Computed values

CdO (P3m1, No. 156), at T = 300 K by r2SCAN => phonon frequency below which 50% of the heat is carried 61 cm-1, phonon frequency below which 90% of the heat is carried 139 cm-1